{"formula": "CdHgTe₂ (cadmium mercury telluride)", "sg": "No. 156", "xc": "MACE-MPA-0 (machine-learned potential)", "unit cell volume [Å³]": 147.5, "number of formula units Z": 1}
{"formula": "Nb2WMoS8", "sg": "Pmm2", "xc": "rev-vdW-DF2", "volume of the unit cell [Å³]": 219.1, "number of formula units Z": 1, "volume per atom [Å³]": 18.26}
{"formula": "Al₂SbTe", "sg": "No. 164", "xc": "r2SCAN+rVV10", "volume of the unit cell (8 atoms) [Å³]": 244.2}
{"formula": "Mn₂Co₄AlSi (manganese cobalt aluminum silicide)", "sg": "No. 123", "xc": "r2SCAN", "unit cell volume [Å³]": 88.72, "number of formula units Z": 1}
{"formula": "Fe-Co-Al compound Fe₂Co₃Al", "sg": "No. 164", "xc": "r2SCAN", "cell volume [Å³]": 68.34, "number of formula units Z": 1}
{"formula": "TaNa₃Cl₂F₆", "sg": "No. 4", "xc": "r2SCAN+rVV10", "unit cell volume [Å³]": 407.5, "number of atoms in the cell": 24}
{"formula": "Gd₃Se₂F₄", "sg": "No. 139", "xc": "r2SCAN", "unit cell volume (Z = 2) [Å³]": 315.7, "volume per atom [Å³]": 17.54}
{"formula": "Cs₂Li₂CrO₄ (cesium lithium chromium oxide)", "sg": "No. 2", "xc": "PBE+U", "conventional cell volume [Å³]": 315.0, "number of formula units Z": 2}